| Formula | Space group | Case | Functional | Result |
|---|---|---|---|---|
| yttrium scandium sulfide (YSc₄S₄) | C2/m | - | r2SCAN | mean Bader basin volume (Y) 14.3 Å³; mean Bader basin volume (Sc) 15.2 Å³; mean Bader basin volume (S) 25.6 Å³ |
| copper iron fluoride (Cu₂FeF₆) | P2₁/c | 300 K | r2SCAN+U | median speed (heat carriers along the best direction) 1.9 km/s; median lifetime (heat carriers along the best direction) 5.3 ps |
| Sn₄Sb₂TeSe | Fmm2 | - | HSE06 | theoretical band gap 0.0 eV |
| intermetallic ScHf₄Rh₅ | P4/mmm | - | r2SCAN | mean Bader basin volume (Sc) 10.4 Å³; mean Bader basin volume (Hf) 13.2 Å³; mean Bader basin volume (Rh) 21.6 Å³ |